DFT results

r2SCAN+rVV10 run on Ag5Au2Te4 (C2/m) finished: d_NN(Ag–Te) = 2.74 angstrom, d_NN(Au–Te) = 2.76 angstrom, d_NN(Ag–Au) = 2.86 angstrom
r2SCAN+U run on Na2CuGaF7 (C2/c) finished: d_NN(Cu–F) = 1.88 angstrom, d_NN(Ga–F) = 1.88 angstrom, d_NN(Na–F) = 2.13 angstrom
r2SCAN+rVV10 run on MgHF3 (P21/m) finished: d_NN(H–F) = 1.01 angstrom, d_NN(Mg–F) = 1.99 angstrom
r2SCAN run on Cu2NiSe3 (Cc) finished: d_NN(Ni–Se) = 2.29 angstrom, d_NN(Cu–Se) = 2.36 angstrom
r2SCAN run on Y4CoCu3 (P4/mmm) finished: d_NN(Y–Co) = 2.95 angstrom, d_NN(Y–Cu) = 2.99 angstrom
r2SCAN+rVV10 run on MgSb2Se4 (C2/m) finished: d_NN(Mg–Se) = 2.71 angstrom, d_NN(Sb–Se) = 2.74 angstrom
r2SCAN+rVV10 run on RhSnS4 (C2/m) finished: d_NN(Rh–S) = 2.36 angstrom, d_NN(Sn–S) = 2.56 angstrom
r2SCAN run on Li2SrCu2P2 (R-3m) finished: d_NN(Cu–P) = 2.34 angstrom, d_NN(Li–Cu) = 2.57 angstrom, d_NN(Sr–P) = 3.16 angstrom